{"formula": "amorphous Si42N31H27 at 2.491 g/cm³", "xc": "r2SCAN with HSE06's shift", "remark": "a learned potential made the glass; this method failed a lab check: refractive index", "refractive index at 633 nm": 2.451}
{"formula": "a-Si₀.₆₆Al₀.₂₁La₀.₀₇Zn₀.₀₆O₁.₈", "xc": "r2SCAN with HSE06's shift", "remark": "a learned potential made the glass", "refractive index at 633 nm": 1.562}
{"formula": "a-Si–C–H (27 at.% Si, 29 at.% C and 44 at.% H, 2.104 g/cc)", "xc": "r2SCAN with HSE06's shift", "remark": "a learned potential made the glass; this method failed a lab check: refractive index", "refractive index at 633 nm": 2.178}
{"formula": "a-SiNH (atomic ratio Si:N:H = 68:9:23, density 2.137 g/cm³)", "xc": "r2SCAN with HSE06's shift", "remark": "a learned potential made the glass; this method failed a lab check: refractive index", "refractive index at 633 nm": 3.601}
{"formula": "amorphous indium zinc oxide (Zn/(In+Zn) = 0.1)", "xc": "r2SCAN with HSE06's shift", "remark": "a learned potential made the glass", "refractive index at 633 nm": 2.132}
{"formula": "a-In₀.₅₉Sn₀.₂₄Si₀.₁₇O₁.₇", "xc": "r2SCAN with HSE06's shift", "remark": "a learned potential made the glass", "refractive index at 633 nm": 1.997}
{"formula": "a-Zn₀.₄₂Zr₀.₃In₀.₂₈O₁.₄₄", "xc": "r2SCAN with HSE06's shift", "remark": "a learned potential made the glass", "refractive index at 633 nm": 2.094}
{"formula": "amorphous Zn79In21 oxide", "xc": "r2SCAN with HSE06's shift", "remark": "a learned potential made the glass", "refractive index at 633 nm": 2.148}